DFT results

## CoIrCuSi [F-43m]
DFT (r2SCAN) results
net moment: 0.00 μB/formula unit

## orthorhombic K3Ni2Br4Cl3 [Immm]
r2SCAN+rVV10 results
net moment: 0.00 μB/formula unit

## rhombohedral Li3AlGe [R3m]
DFT (r2SCAN) results
net moment: 0.00 μB/formula unit

## Hf3FeSi3 [Pnma]
DFT (PBE) results
net moment: 0.00 μB/formula unit

## tetragonal KIr2Si2 [I4/mmm]
DFT (r2SCAN) results
net moment: 0.00 μB/formula unit

## monoclinic Mg3Mn2O6 [C2/m]
r2SCAN+U results
net moment: 0.00 μB/formula unit

## tetragonal Hf4In5Al [P4/m]
DFT (r2SCAN) results
net moment: 0.00 μB/formula unit

## Nb2Te [P4/nmm]
r2SCAN+rVV10 results
net moment: 0.00 μB/formula unit